DFT results

[PET-OMat-S (machine-learned potential)] MgScPt [#63]: volume of the conventional unit cell = 226.5 Å³, number of atoms in the cell = 12
[r2SCAN meta-GGA] Ni₁₂AlSb₃ [#123]: cell volume V (16 atoms) = 194.4 Å³
[r2SCAN meta-GGA] Zr2Fe3Ga [P63/mmc]: volume of the conventional unit cell = 182.0 Å³, number of atoms in the cell = 12
[r2SCAN meta-GGA] Ag4TeSe5 [I4/m]: unit cell volume = 437.2 Å³, number of atoms in the cell = 20
[DFT (PBEsol)] β-beryllia: conventional cell volume = 56.81 Å³, number of formula units Z = 4
[r2SCAN meta-GGA] SrSc₂O₄ (strontium scandate) [#11]: conventional cell volume (Z = 2) = 193.5 Å³
[r2SCAN meta-GGA] orthorhombic LaInO3 [Pnma]: conventional cell volume = 281.4 Å³, number of formula units Z = 4
[r²SCAN+U] MgNiSnO(PO₄)₂ [#62]: cell volume (56 atoms) = 684.3 Å³
[PET-OMat-S (machine-learned potential)] AgTlI₂ [#140]: conventional cell volume = 570.1 Å³, number of formula units Z = 4
[DFT (PBEsol)] KBaBiWO₆ [#216]: volume of the unit cell = 609.2 Å³, number of formula units Z = 4
[DFT (PBE)] TiTaO₄ [#109]: unit cell volume = 275.5 Å³, number of atoms in the cell = 24
[HSE06 hybrid DFT] Ag₂GeS₃ [#44]: unit cell volume (12 atoms) = 269.4 Å³
[DFT (PBEsol)] Ba2Ta5Nb3O12 [Fmmm]: unit cell volume (88 atoms) = 1130 Å³, volume per atom = 12.84 Å³
[PET-OMat-S+D3(BJ) (machine-learned potential)] HfSnSSe₃ [#156]: conventional cell volume = 144.9 Å³, number of formula units Z = 1
[optB86b-vdW] CaNiSi3 [I4mm]: unit cell volume = 160.7 Å³, number of atoms in the cell = 10
[r2SCAN meta-GGA] Ti2Zn2GaAl [P-6m2]: volume of the conventional unit cell = 91.14 Å³, number of formula units Z = 1
[PBE+D3(BJ)] Pb₃SnGe₂P₆ [#157]: unit cell volume = 334.1 Å³, number of atoms in the cell = 12
[HISS] Pt₅AgSe [#123]: volume of the unit cell = 112.9 Å³, number of formula units Z = 1
[r2SCAN meta-GGA] Mg₆ZnIn₃ [#11]: unit cell volume (20 atoms) = 431.0 Å³
[HSE06 hybrid DFT] InGa₂Te₃ [#12]: unit-cell volume = 847.7 Å³, number of atoms in the cell = 24, volume per atom = 35.32 Å³
[DFT (PBE)] Ba2GaTaO6 [P4/mmm]: cell volume V = 137.7 Å³, number of atoms in the cell = 10
[MACE-MPA-0 (machine-learned potential)] InMo [#221]: cell volume V = 37.32 Å³, number of formula units Z = 1
[vdW-DF-cx] CuSnSb [#216]: cell volume (Z = 4) = 281.1 Å³
[MEAM (force field)] MnCoNi₂ [#160]: unit-cell volume (hexagonal axes) = 271.5 Å³, number of atoms in the cell = 24
[r2SCAN meta-GGA] MgHf₂Ni₄Al [#164]: conventional cell volume = 116.8 Å³, number of atoms in the cell = 8
[PET-MAD-S 1.6 (machine-learned potential)] chalcopyrite AGS [#122]: volume of the unit cell = 344.7 Å³, number of atoms in the cell = 16
[r²SCAN+U] Sr₂YCr₃O₈ [#123]: conventional cell volume (14 atoms) = 169.5 Å³
[r2SCAN meta-GGA] TaSe₄ [#124]: conventional cell volume (Z = 2) = 229.1 Å³
[Stillinger-Weber (force field)] Zn₃S₂Se [#146]: cell volume V (hexagonal axes, 36 atoms) = 756.3 Å³
[HSE06+D3(BJ)] TiPt₂Se₅Te [#8]: unit-cell volume = 389.6 Å³, number of formula units Z = 2
[Stillinger-Weber (force field)] Cd2SSe [Cm]: unit cell volume = 209.9 Å³, number of formula units Z = 2, volume per atom = 26.23 Å³
[PET-MAD-S 1.6 (machine-learned potential)] Na₂TlInBr₄ [#74]: conventional cell volume (32 atoms) = 1005 Å³